At the hybrid DFT (HSE06) level, post-perovskite CaTiO3 in Cmcm shows an enthalpy of formation of -3.19 eV/atom. As measured, CaTiO3 (Pnma) has a formation enthalpy of -1660.6 kJ/mol (298 K).
At the DFT (r2SCAN) level, HfMn6GaGe5 in P6mm shows a crystal density of 8.51 g/cc, a decomposition energy (negative if stable) of 30 meV per atom, a cohesive energy (E_coh) of 3.94 eV/atom and a density of states at the Fermi level of 0.31 per eV per atom.